Simulation summary

BaCaGe in P4/nmm; DFT (r2SCAN); phonon free energy at 50 K 20 meV atom⁻¹; phonon free energy at 100 K 13 meV atom⁻¹; phonon free energy at 200 K -15 meV atom⁻¹; phonon free energy at 298 K -55 meV atom⁻¹; phonon free energy at 600 K -221 meV atom⁻¹; phonon free energy at 1000 K -501 meV atom⁻¹
C1 Hf2 N2 Nb1 in #107; HSE12s+SOC; near-Fermi-level density of states (DOS, window half-width ≈ 0.2 eV) 0.256 states/eV per atom
GdV3O6 in Pnma; DFT (r2SCAN); mean atomic volume 11 Å3/atom
YB12 (yttrium dodecaboride) in #225, 600 K; DFT (r2SCAN); median mean free path of heat carriers 13 nm; median velocity of the phonons responsible for heat conduction 6.1 km s⁻¹; thermal-conductivity-weighted median phonon lifetime 1.9 ps